Computed values

C3H9Li2NO7S [P-1], electrons / HSE06 + spin-orbit coupling (remark: The electrons are so heavy that they may hop rather than move in bands, which the calculation assumes) / (PF/τ)_max (300 K) 3.1 ×10¹⁰ W/(m K² s) / (PF/τ)_max (600 K) 2.6 ×10¹⁰ W/(m K² s) / (PF/τ)_max (900 K) 2.3 ×10¹⁰ W/(m K² s)
BiGe₄Ni₂Y₄ [No. 12] / r²SCAN / calculated band gap 0.0 eV